DFT results

[ensemble Monte Carlo (on r2SCAN's valleys corrected by HSE06, with an input set by hand)] Cu₂MgSiSe₂S₂ (C2, no. 5), bands: hse06, direction: fastest, kelvin: 300, field: 100, length: 50, height: 0.62 (remark: with an input chosen by hand): maximum electron drift velocity = 1.63 10⁷ cm/s, E-field to attain 90% of max. electron velocity = 36 kV/cm, electric field at peak electron drift velocity = 52 kV/cm, relative decrease in electron velocity between the peak-velocity field and twice that field = 29 %, v_drift (electrons, F = 100 kV/cm) = 1.19 10⁷ cm/s, average energy per electron in an electric field of 100 kV/cm = 0.449 eV